r2SCAN meta-GGA gives HfVMn₂ (space group #225) a N(EF) including spin-orbit coupling of 1.01 per eV per atom and a cohesive energy per atom with spin-orbit coupling (SOC) of 4.32 eV per atom.

r2SCAN meta-GGA predicts that BaNiTiS3 (space group Cmcm) has a resistivity–mean free path product along the worst axis of 691 ×10⁻¹⁶ Ω m² and a transport spin polarization of 24 %.

rVV10 gives Ge₃S₅Te (space group #157) a C44 of 7.56 GPa and a Voigt-Reuss-Hill Poisson ratio ν_VRH of 0.315.

r2SCAN+rVV10 predicts that the Ir(111)/orthorhombic perovskite-type SrHfO₃(001) interface has an interfacial separation of 2.02 Å.

r2SCAN meta-GGA gives RbGd₂CuS₄ (space group #63) (T/K = 300) a wavenumber below which vibrational modes carry 50% of the heat current of 45 cm^-1 and a wavenumber below which vibrational modes carry 90% of the heat current of 92 cm^-1.

B3LYP gives half-Heusler NbFeSb a site-resolved spin magnetic moment of Nb of 0.00 Bohr magnetons and a site-resolved spin magnetic moment of Fe of 0.00 Bohr magnetons.

r2SCAN meta-GGA predicts that Co₇Pt (space group #225) has a d(log moment)/d(log volume) of 0.39 and a bulk modulus −V(∂P/∂V) of 209 GPa.

r2SCANh predicts that Cr₁₁Si₂₄Te (space group #22) has an atomic volume of 12.0 Å^3/atom.

HSE06 hybrid DFT predicts that the (Hᵢ + V_O) complex in bixbyite In₂O₃ (space group #206) (remark: the atom fills the vacancy) has a binding energy of the complex (Fermi level at the conduction band minimum, isolated defects minus complex) of 0.54 eV and a binding energy of the complex (neutral pair from neutral constituents, isolated defects minus complex) of 0.54 eV.

r2SCAN meta-GGA gives Ti₂Rh₅Ir (space group #55) an absorptive part of the interband relative permittivity at 0.5 eV of 42, an absorptive part of the interband relative permittivity at 0.75 eV of 36, an absorptive part of the interband relative permittivity at 1 eV of 52, an absorptive part of the interband relative permittivity at 1.25 eV of 43, an absorptive part of the interband relative permittivity at 1.5 eV of 41 and an absorptive part of the interband relative permittivity at 2 eV of 44.

DD-RSH-CAM gives Tb on Ag's site in Ag2W2O7 (space group P-1) (site 2i at 0.22 0.83 0.54) (remark: further charges may be stable; 4f levels left out) a (+1/+2) level relative to the valence band maximum of 3.00 eV, a (+1/+2) level's depth below the conduction band minimum of 0.99 eV, a (0/+1) level relative to the valence band maximum of 3.14 eV and a (0/+1) level's depth below the conduction band minimum of 0.84 eV.

TM predicts that SrSnN (space group #129) has an atomic volume of 20.7 Å^3/atom.

r2SCAN+rVV10 gives Cs2HgSb4S8 (space group P-1) a calculated smallest direct gap of 2.00 eV and a calculated SOC-corrected band gap of 1.93 eV.

PBEsol+DMFT gives Mn₂V₂O₇ (space group #15) a largest persistent d-electron local moment in the paramagnet of 4.761 Bohr magnetons and a largest instantaneous d-shell moment m_inst of 4.787 Bohr magnetons.

r2SCAN meta-GGA gives ScFeP (space group #189) a Sc 3d PDOS at EF (states/eV/Sc atom) of 0.33, a Fe 3d PDOS at EF (states/eV/Fe atom) of 0.62 and a P 3p PDOS at EF (states/eV/P atom) of 0.081.

r2SCAN meta-GGA gives La₂In₃ (space group #43) an absorptive part of the interband relative permittivity at 3 eV of 11 and an absorptive part of the interband relative permittivity at 5 eV of 7.3.